Calculated properties

- CrFe2Se4 (No. 2): r2SCAN average spin moment per Fe atom including induced moments 3.92 μB, average spin moment per Cr atom including induced moments 2.97 μB
- ZnSnAs2 (110) (I-42d)/ZnSe (110) (F-43m) interface: HSE06 (remark: not checked against measurements) valence band offset (ZnSnAs2 relative to ZnSe) 1.03 eV, conduction band offset (ZnSnAs2 relative to ZnSe) -0.65 eV
- Cd4F6Se (No. 166): r2SCAN cell volume per atom 14.9 Å^3/atom
- PtScSn (No. 189): r2SCAN Sc-site Vzz -1.62 ×10²¹ V/m², Sc-site field-gradient asymmetry parameter 0.38, size of the Sc NMR quadrupolar coupling CQ 8.59 MHz, position of the highest-frequency peak in the scandium NQR spectrum 1.81 MHz, Sn-site Vzz -8.12 ×10²¹ V/m², Sn-site field-gradient asymmetry parameter 0.54